Calculated properties

CuAl$_{2}$Cr$_{3}$Se$_{8}$ (R3m) by DFT-r2SCAN -> selenium 4p band centre (filled states only, valence band top at zero) -3.21 eV
InIBr4 (C2/c) by r2SCAN+rVV10 -> bromine 4p band centre (filled states only, valence band top at zero) -2.11 eV
RbTlCuI$_{3}$ (Cmcm) by r2SCAN+rVV10 -> copper 3d band centre (filled states only, valence band top at zero) -0.83 eV, occupation n_5p per I atom 5.5, iodine 5p band centre (filled states only, valence band top at zero) -2.33 eV
C3HClS3 (P21/c) by r2SCAN+rVV10 -> chlorine 3p band centre (filled states only, valence band top at zero) -4.05 eV